Computed values

When Hg4Br (space group C2/m) is calculated with r2SCAN+rVV10, the permittivity at 633 nm (ε1) is 5.9 and the permittivity at 633 nm (ε2) is 12. When In$_{2}$AsP(001) with a CoSi overlayer is calculated with r2SCAN with HSE06 band edges (remark: this method failed a lab check: a barrier's change between two contacts on one III–V crystal; this method failed a lab check: a barrier's change between two nitrides or other such compounds on Si or Ge), the electron barrier is 0.00 eV and the hole barrier is 0.76 eV. We ran derived from AMSET without the carriers' screening of phonons (r2SCAN's bands fitted to HSE06's, with spin-orbit coupling), and from the phonons' Boltzmann equation (r2SCAN) on beta-Zr$_{2}$N$_{2}$S and found that its peak figure of merit with holes at 600 K for the lattice scaled from 300 K is 0.0247. When orthorhombic Ti$_{6}$TaRu$_{5}$ (space group Immm) is calculated with r²SCAN, the shear modulus is 89.3 GPa, the Young's modulus is 235 GPa, the Poisson ratio is 0.31, the density is 9.08 g/cm³, the hydrostatic bulk modulus is 211 GPa and the universal anisotropy index is 0.19. When CsSc(HPO4)2 (space group P21/c) is calculated with r²SCAN, the energy above hull is 0.0 meV/atom, the cohesive energy is 5.27 eV/atom and the density is 3.39 g/cm³. We ran r²SCAN on orthorhombic Hf$_{3}$Cu$_{2}$Ge$_{3}$ (space group Cmcm) and found that its absorption of a small sphere in water (400 to 700 nm) is 13 μm²/μm³ and its absorption of a small sphere in water (700 to 1350 nm) is 5.0 μm²/μm³. When SrRuO3 (space group I4/mcm) (at 4.5 GPa) is calculated with r²SCAN, the change in volume is -2.265 %. We ran HSE06+SOC on n-type conduction in tetragonal In$_{2}$TeSe$_{4}$ (space group I4/m) and found that its Seebeck coefficient at 300 K (doping 1e+18 per cm³) is -420 μV/K, its Seebeck coefficient at 300 K (doping 1e+19 per cm³) is -229 μV/K, its Seebeck coefficient at 300 K (doping 1e+20 per cm³) is -80 μV/K and its Seebeck coefficient at 300 K (doping 1e+21 per cm³) is -35 μV/K. When Mo$_{50}$Co$_{30}$Ni$_{20}$ amorphous alloy is calculated with r²SCAN (remark: a learned potential made the glass), the density is 9.698 g/cm³, the mean coordination is 12.523, the mean bond length is 2.677 Å and the formation energy is 0.221 eV/atom. We ran r2SCAN+SOC on tetragonal Pt$_{5}$TlAs (space group P4/mmm) (remark: The undoped crystal's own electrons and holes change the coefficient by 10 μV/K or more up to 10²⁰ per cm³ at 300 K, up to 10²¹ at 600 K and up to 10²¹ at 900 K, and the second set's often at heavier doping and lower temperature too. Those values, of which some even have their sign reversed, hang on the overlap, and on giving electrons and holes the same relaxation time. r2SCAN can close a real gap. HSE06 gives these bands no gap) and found that its undoped carriers of each sign (300 K) is 1.2e+21 per cm³, its undoped carriers of each sign (600 K) is 1.3e+21 per cm³ and its undoped carriers of each sign (900 K) is 1.4e+21 per cm³. We ran r2SCAN with HSE06 band edges on the largely disordered Pt$_{3}$Lu/a-HfO$_{2}$ interface, interfacial oxygen 2 nm⁻² (remark: a learned potential made the glass; doubtful) and found that its hole barrier is 3.226 eV. When the (111) surface of BaTi6O13 (space group P-1) (ending in O over 2 O and Ti, from the bulk band edges) is calculated with r²SCAN, the surface electron affinity is 3.98 eV. When Nd2Zn3Ge6 (space group Cmcm) is calculated with r²SCAN, the resistivity times mean free path along worst axis is 83.6 ×10⁻¹⁶ Ω m². We ran r²SCAN on orthorhombic MgZnO$_{2}$ (space group Pmc2$_{1}$) (at 300 kelvin) and found that its lattice thermal conductivity is 33 W/(m K), its isotopically pure lattice thermal conductivity is 35 W/(m K), its lattice thermal conductivity in 100 nm grains is 16 W/(m K), its lattice thermal diffusivity is 12 mm²/s, its isochoric heat capacity is 2.68 MJ/(m³ K) and its heat capacity weighted anharmonic linewidth percent of frequency is 0.83. When orthorhombic SrLaIn$_{4}$ (space group Imm2) is calculated with r²SCAN, the colour CIELAB (L*) is 80, the colour CIELAB (a*) is 1, the colour CIELAB (b*) is 0.00 and the colour CIELAB (C*) is 1. We ran r²SCAN on tetragonal La$_{2}$MgPt$_{3}$P$_{4}$ (space group P$\bar{4}$m2) and found that its electrons per atom (filled shells, P 3p) is 3.7 and its band centre from the Fermi level (filled shells, P 3p) is -4.64 eV. We ran r2SCAN+U on monoclinic CuCr$_{3}$O$_{8}$ (space group C2/m) (at 600 kelvin) and found that its lattice thermal conductivity (a) is 2.1 W/(m K), its lattice thermal conductivity (b) is 2.6 W/(m K) and its lattice thermal conductivity (c) is 1.3 W/(m K). When orthorhombic AcMg$_{2}$Pt (space group Cmcm) is calculated with r²SCAN, the electrons per atom (filled shells, Ac 6d) is 2.8, the band centre from the Fermi level (filled shells, Ac 6d) is -2.19 eV, the electrons per atom (filled shells, Ac 5f) is 0.5, the band centre from the Fermi level (filled shells, Ac 5f) is -2.05 eV, the electrons per atom (filled shells, Pt 5d) is 9.2 and the band centre from the Fermi level (filled shells, Pt 5d) is -3.44 eV. When Gd6BCl12 (space group R-3) is calculated with r2SCAN+rVV10, the quadrupole coupling size (B) is 0.023 MHz and the highest NQR line (B) is 0.011 MHz. When PbFeO4 (space group P2/c) is calculated with r2SCAN+U, the hole mass (at 13° from [10−1]) is 2.5 m_e, the hole mass (at 19° from [101]) is 5.7 m_e and the hole mass (along b) is 9.0 m_e. We ran r²SCAN on orthorhombic La$_{2}$Mg$_{4}$NiIr (space group Amm2) and found that its states at the Fermi level per eV per atom of its element (La 5d) is 0.99, its states at the Fermi level per eV per atom of its element (La 4f) is 0.13, its states at the Fermi level per eV per atom of its element (Ni 3d) is 0.41 and its states at the Fermi level per eV per atom of its element (Ir 5d) is 0.37. We ran r²SCAN on cubic Ti$_{8}$C$_{6}$N (space group Fm$\bar{3}$m) and found that its resistivity at 300 K of a square wire 8 nm wide in r2SCAN is 49.2 μΩ cm. When interstitial H next to interstitial O in hexagonal La2O3 (space group P-3m1) is calculated with r²SCAN (remark: the host may rearrange around H_i–O_i(-3); H_i–O_i(-3) may not be converged), the binding energy (positive if they attract) (H_i(-1) + O_i(-2) → H_i–O_i(-3)) is 0.12 eV. When a Se vacancy defect in orthorhombic Ag$_{3}$NbSe$_{2}$S$_{2}$ (space group Cmm2) is calculated with r2SCAN+rVV10 with HSE06 band edges (remark: further charges may be stable), the zero phonon line (hole capture at charge -1) is 2.08 eV, the relaxation energy (hole capture at charge -1) is 0.18 eV, the mean phonon energy (hole capture at charge -1) is 29 meV, the emission peak if radiative (hole capture at charge -1) is 1.90 eV and the emission width at 300 K (hole capture at charge -1) is 0.24 eV.